Crystal & Symmetry & Theory & Result \\
\hline
tetragonal Pb$_3$CdSe$_4$ & I$\bar{4}$2m & PBEsol & unit cell volume (16 atoms) 577.9 Å³; volume per atom 36.12 Å³ \\
orthorhombic ScPdTe$_3$ & Cmcm & r2SCAN+rVV10 & unit cell volume (20 atoms) 574.2 Å³ \\